Q: What does r2SCAN+rVV10 give for the (001) surface of BaSc2O2 (space group I4/mmm)?
A: The workfunction is 2.2 eV.